| Formula | Symmetry | System | Theory | Gd Mössbauer isomer shift with respect to a source in SmPd3 [mm/s] | Quadrupole coupling eQV_zz at the Gd site [mm/s] | Vzz(Gd) [×10²¹ V/m²] | Asymmetry parameter η of the Gd EFG tensor |
|---|---|---|---|---|---|---|---|
| B4 Gd1 Os1 | Pbam, No. 55 | Mössbauer hyperfine parameters of 155Gd | DFT-r2SCAN | 0.55 | 3.21 | 7.30 | 0.29 |